Calculated properties

Within r²SCAN with HSE06 band edges, the F$_{O}$ defect in Ba$_{2}$Sn$_{3}$O$_{8}$ (C2/m) (lattice site 4i, frac. coords [0.4, 0, 0.52]) is found to have a no. of unpaired electrons for defect charge +1 of 0.00, a no. of unpaired electrons for defect charge 0 of 1 and a no. of unpaired electrons for defect charge -1 of 0.00. Within r²SCAN with HSE06 band edges, the V$_{O}$ defect in Ba$_{2}$CaUO$_{6}$ (C2/m) (Wyckoff position 8j (0.04, 0.26, 0.31)) (remark: further charges may be stable) is found to have a no. of unpaired electrons for defect charge +2 of 0.00 and a no. of unpaired electrons for defect charge +1 of 1. Mg on La's site in H-LaBO3 (P21/m) was studied in r²SCAN with HSE06 band edges (remark: further charges may be stable), where its no. of unpaired electrons for defect charge 0 equals 1 and its no. of unpaired electrons for defect charge -1 equals 0.00. The La$_{Ba}$ defect in Ba$_{3}$Sc$_{4}$O$_{9}$ (R-3m) (Wyckoff site 6c, atomic coordinates 0, 0, 0.42) was studied in r²SCAN with HSE06 band edges, where its no. of unpaired electrons for defect charge +1 equals 0.00 and its no. of unpaired electrons for defect charge 0 equals 1.